Simulation summary

formula; symmetry; theory; result
C2 Ti1 Zr2; Immm; GGA-PBEsol; "unit cell volume 140.4 Å³; number of atoms in the cell 10"
Cs2 K1 Sb1; P63/mmc; r2SCAN+rVV10; unit cell volume (Z = 2) 394.1 Å³
Hf1 N4 Sc3; R-3m; r2SCAN meta-GGA; "unit cell volume (hexagonal axes) 274.1 Å³; number of atoms in the cell 24; volume per atom 11.42 Å³"
Al2 Ti1; P2/m; GGA-PBEsol; "unit cell volume 95.40 Å³; number of formula units Z 2"
La5 N4 O3 Sr2; I4/mmm; r2SCAN+rVV10; "unit cell volume (Z = 2) 499.8 Å³; volume per atom 17.85 Å³"
Ag1 C2 Hf4 S4; P2/m; r2SCAN meta-GGA; unit cell volume (11 atoms) 192.8 Å³
Ag5 Ni1 Pt2; Cmmm; GGA-PBEsol; "unit cell volume (Z = 2) 246.2 Å³; volume per atom 15.38 Å³"
Cu1 O5 Ti2; C2/c; r2SCAN+U; "unit cell volume 339.8 Å³; number of atoms in the cell 32"
Y4AsC2Se; P2/m; DFT-LDA; "unit cell volume 151.1 Å³; number of atoms in the cell 8"
Sb1 Se1 Te1; C2/m; r2SCAN+rVV10; "unit cell volume 365.9 Å³; number of atoms in the cell 12"
La2 Lu1 O6 Y1; P-3m1; GGA-PBEsol; "unit cell volume (Z = 1) 163.7 Å³; volume per atom 16.37 Å³"
Ti3Sn2Sb2; C2/m; GGA-PBEsol; unit cell volume (Z = 2) 306.2 Å³